BaLa8Ir5 in I4/m, tetragonal | r2SCAN meta-GGA | unit cell volume (Z = 2) 893.5 Å³
Ti3CPN in P-3m1, trigonal | r2SCAN meta-GGA | unit cell volume (Z = 2) 137.8 Å³
MnPdGe2 in P21/c, monoclinic | r2SCAN meta-GGA | unit cell volume 251.8 Å³ | number of formula units Z 4
Co3NiP4 in Pm, monoclinic | r2SCAN meta-GGA | unit cell volume 91.84 Å³ | number of formula units Z 1
Zr3SiO in Cmcm, orthorhombic | r2SCAN meta-GGA | unit cell volume (20 atoms) 329.9 Å³
Ti6Co4CuAg in I4/mmm | r2SCAN meta-GGA | unit cell volume (Z = 2) 339.9 Å³
MgGeP2 in Fdd2 | r2SCAN meta-GGA | unit cell volume (Z = 8) 703.5 Å³
SnSb2Te4 in R-3m | r2SCAN+rVV10 | unit cell volume (hexagonal axes) 687.4 Å³ | number of formula units Z 3
HfZrIn2N4 in Imma | DFT (PBEsol) | unit cell volume 389.2 Å³ | number of formula units Z 4
Sr2Pd3CuGe4 in P-4m2, tetragonal | r2SCAN meta-GGA | unit cell volume (10 atoms) 195.3 Å³
CaLaIrRuSn2 in Pmm2, orthorhombic | HSE06 hybrid DFT | unit cell volume (6 atoms) 145.0 Å³ | volume per atom 24.17 Å³
C8H9ClN2O3 in P-1, triclinic | r2SCAN+D4 | unit cell volume 469.3 Å³ | number of formula units Z 2
KHg2Np3Cl12 in C2/m, monoclinic | r2SCAN+U | unit cell volume 1671 Å³ | number of atoms in the cell 36
CoPd in R-3m, rhombohedral | DFT (PBE) | unit cell volume (hexagonal axes, Z = 3) 80.29 Å³
RaSn2O5 in P-1, triclinic | HSE06 hybrid DFT | unit cell volume 545.3 Å³ | number of atoms in the cell 32 | volume per atom 17.04 Å³
KBiHf2O6 in R3 | r2SCAN meta-GGA | unit cell volume (hexagonal axes, Z = 3) 417.3 Å³